KBi4F13 (space group I-4), potassium antisite on the bismuth site, in the growth that favours it most
functional: r2SCAN with HSE06 band edges
remark: further charges may be stable
defect formation energy E^f for a mid-gap Fermi level: -2.24 eV

rock-salt ZrC (space group Fm-3m), +2% uniaxial strain along [111], other dimensions held
functional: CHGNet 0.3.0 (machine-learned potential)
frequency of the lowest Γ-point optical mode (negative values denote imaginary frequencies): 116.5 1/cm